Within r²SCAN, MnCrWTi (space group #216) is found to have a site moments (Ti) of -0.32 μB, a site moments (W) of -0.32 μB, a site moments (Cr) of 0.83 μB and a site moments (Mn) of 0.80 μB.